With r²SCAN, we obtain for WSi2 on Si(111), with segregated Li a γ_int of 1.53 J/m².

Calculations on a film of Zr2Si on Si(110), with N segregation with r²SCAN yield a γ_int of 0.19 J/m².

Calculations on NiGa on diamond(111) with r²SCAN yield a γ_int of 3.43 J/m².

With r²SCAN, we obtain for a film of Tb on ZnTe(001) a γ_int of -2.04 J/m².